Calculated properties

zinc-blende CdS in F4̄3m, cubic by PBEsol → average linear thermal expansion coefficient at room temperature 3.637 10⁻⁶/K, Grüneisen parameter at room temperature 0.433, CP(T = 300 K) 46.36 J/(mol K), S(298.15 K) 72.80 J/(mol K) [measured: CdS (P63mc): heat capacity 47.6 J/(mol K) (300 K); CdS (hexagonal, P63mc): linear thermal expansion coefficient 4 10⁻⁶/K (300 K); CdS (wurtzite, P63mc): Grüneisen parameter -0.8 (low-temperature limit, from thermal expansion), standard entropy 71 J/(mol K) (298 K)]